Simulation summary

formula & symmetry & method & remark & ions' part of the Pockels coefficient (r33) [pm/V] & ions' part of the Pockels coefficient (r51) [pm/V] & ions' part of the Pockels coefficient (r13) [pm/V] & ions' part of the Pockels coefficient (r22) [pm/V] & ions' part of the Pockels coefficient (r11) [pm/V] & ions' part of the Pockels coefficient (r41) [pm/V] \\
\hline
Li₈Nb₇O₂₄Ta & R3, #146 & DFT (r2SCAN) & signs depend on the cell's orientation & -22.4 & -15.2 & -7.95 & 4.78 & 0.10 & 0.00 \\